## Mg2YPO6 (space group Cc)
MACE-MPA-0 (machine-learned potential) results
volume of the unit cell (Z = 4): 471.1 Å³

## Sr2CuSi (space group No. 160)
MACE-MPA-0 (machine-learned potential) results
cell volume V (hexagonal axes, Z = 3): 379.9 Å³

## NbO2F (space group Amm2)
r²SCAN+D4 results
conventional cell volume (8 atoms): 123.0 Å³

## MnSi (space group No. 221)
DFT (LDA) results
unit-cell volume: 20.71 Å³
number of atoms in the cell: 2

## Cu2Au (space group No. 63)
DFT (LDA) results
cell volume V: 155.5 Å³
number of atoms in the cell: 12

## VMnSb2 (space group No. 164)
DFT (r2SCAN) results
cell volume (4 atoms): 85.08 Å³

## HfSnO4 (space group No. 11)
PET-OMAD-S (machine-learned potential) results
cell volume (12 atoms): 137.2 Å³

## Ga2AlSbSe3 (space group No. 8)
r²SCAN+rVV10 results
volume of the unit cell: 357.6 Å³
number of formula units Z: 2